DFT results

Ni1 Pd2 Pt1 S8 [No. 12] / N12 (remark: doubtful: it includes the strain energy of another functional's geometry) / energy of mixing from Pt3NiS8 and Pd3NiS8 in the R-3m structure: -0.465 meV/atom